Computed values

With WC, we obtain for Al<sub>4</sub>As<sub>3</sub>Sb (I-42m) a cell volume V of 779.2 Å³ and a number of formula units Z of 4.
Calculations on RhPt2Mg3 (P4/mmm) with HSE06 yield a cell volume V (6 atoms) of 90.57 Å³.
Calculations on AlGaSb<sub>2</sub> (R3m) with MACE-MPA-0 (machine-learned potential) yield a cell volume V (hexagonal axes, 12 atoms) of 358.4 Å³.
With TM, we obtain for Ga5P2As3 (I-4m2) a cell volume V of 429.3 Å³ and a number of atoms in the cell of 20.
Calculations on MgReTaZn (F-43m) with PBE yield a cell volume V (Z = 4) of 260.9 Å³.
Calculations on Pb3SeTe2 (P3m1) with PBE yield a cell volume V (6 atoms) of 265.0 Å³.
Calculations on AgAuIn<sub>2</sub>Mg<sub>2</sub>Te<sub>6</sub> (P1) with HSE06 yield a cell volume V of 404.9 Å³ and a number of atoms in the cell of 12.
Calculations on Ge<sub>2</sub>NiSi<sub>2</sub>Zr (C2) with PBEsol yield a cell volume V of 184.8 Å³, a number of atoms in the cell of 12 and a volume per atom of 15.40 Å³.